tetragonal Na5Eu4Si4O16F (space group I-4, tetragonal), at a temperature of 300 K | r2SCAN meta-GGA | κL along a 0.93 W/m·K | κL,b 0.93 W/m·K | κ_lat (c axis) 1.2 W/m·K
orthorhombic In3SbS2 (space group Pmn21, orthorhombic) | r2SCAN+rVV10 | lightness (L*) 72 | redness (a*) -1 | CIELAB b* (+ yellow, − blue) 1 | CIELAB chroma C* 1